At the PBEsol+DMFT level, ScTiCo4 (space group F-43m) shows an electronic specific heat coefficient of 21.318 mJ/(mol K²). At the r2SCAN+rVV10 level, Cu2HgGeTe3S (space group Cm) shows a constant-volume heat capacity (Cv, 50 K) of 85.6 J/(mol K), a constant-volume heat capacity (Cv, 100 K) of 144.0 J/(mol K), a constant-volume heat capacity (Cv, 200 K) of 180.8 J/(mol K), a constant-volume heat capacity (Cv, 298 K) of 190.4 J/(mol K), a constant-volume heat capacity (Cv, 600 K) of 197.6 J/(mol K) and a constant-volume heat capacity (Cv, 1000 K) of 198.4 J/(mol K).